Calculations on BaSrBiAt in R3m with r²SCAN+rVV10 yield a unit-cell volume (hexagonal axes, 12 atoms) of 534.5 Å³.